With r2SCAN, we obtain for RuCo3Ag (#160) a unit-cell volume (hexagonal axes) of 194.0 Å³, a number of formula units Z of 3 and a volume per atom of 12.93 Å³. With PBE+D3, we obtain for C15 NbCr2 (#227) a unit-cell volume of 325.2 Å³ and a number of atoms in the cell of 24. With PBEsol, we obtain for Co4GaAl2Sn (#47) a unit-cell volume (8 atoms) of 98.02 Å³. Calculations on V2MoIr (#123) with PBEsol yield a unit-cell volume of 54.76 Å³, a number of formula units Z of 1 and a volume per atom of 13.69 Å³.